r2SCAN+rVV10 gives silver chromium thiophosphate (P2/c, #13) a largest magnetic moment from the spin density integrated over an atomic sphere of 2.70 μ_B.

r2SCAN+rVV10 gives Ir_Zn in trirutile zinc tantalate (sublattice concentration 1/4) (remark: doubtful) a substitution energy E_sub of 4.2 eV.

DFT-PBEsol gives Li5Pt (P-62m, #189) a density of electronic states g(E) within roughly 0.2 eV on either side of the Fermi level of 0.289 states/eV per atom, a polycrystalline shear modulus in the Voigt-Reuss-Hill approximation of 13.61 GPa, a modulus of elasticity (Hill average) of 35.96 GPa, a C11 of 47.20 GPa, a C12 of 27.18 GPa and a C13 of 19.45 GPa.

DFT-r2SCAN predicts that RbSmO2 (R-3m, #166) (absolute temperature 600 K) has a cubic-to-harmonic force ratio in percent at classical thermal displacements of 28, a 4ph percentage of the scattering rate of heat-carrying modes of 21 and an off-diagonal contribution to lattice thermal conductivity in percent of 9.

DFT-r2SCAN predicts that KPb2F5 (Cmcm, #63) has a mean net atomic charge of K from Bader analysis of 0.90 e, a mean net atomic charge of Pb from Bader analysis of 1.59 e and a mean net atomic charge of F from Bader analysis of -0.82 e.

r2SCAN+rVV10 predicts that Sr2GaSbP (P2_1/m, #11) has an imaginary part of the dielectric constant due to interband transitions at 3 eV of 9.5 and an imaginary part of the dielectric constant due to interband transitions at 5 eV of 8.2.

r2SCAN+U predicts that Li2CoFeO4 (C2/c, #15) has a 3d-projected electron count per Co site in the occupied bands of 6.8, a Co 3d-band center vs. VBM (occupied states) of -5.29 eV, a 3d-projected electron count per Fe site in the occupied bands of 5.7, a Fe 3d-band center vs. VBM (occupied states) of -5.86 eV, a 2p-projected electron count per O site in the occupied bands of 5.2 and an O 2p-band center vs. VBM (occupied states) of -3.01 eV.

DFT-HSE06 predicts that Cd_Li (8-fold site) in Li9NS3 (Pm-3m, #221) (sublattice concentration 1/36) has a calculated widest DOS gap near the Fermi level E_F of 2.344 eV, a calculated occupied-unoccupied gap of 0.922 eV, a net spin magnetization integrated over the cell of 1 μ_B and a maximum spin magnetic moment on a single atom of 0.179 μ_B.